Calculated properties

| Crystal | Space group | Method | Remark | Result |
|---|---|---|---|---|
| Sr2ThHfO6 | P21/c, monoclinic | DFT (r2SCAN) | - | magnetic moment 0.00 μB/formula unit |
| Ba2MnP2O8 | C2/m, monoclinic | GAM | another spin order may be lower | total magnetic moment 5.00 μB per formula unit |
| YZr3N | Pm-3m | DFT (r2SCAN) | - | total magnetization 0.00 μB per formula unit |
| MnF3 | P21/c, monoclinic | r2SCAN+U | - | net moment m per formula unit 4.0 μB |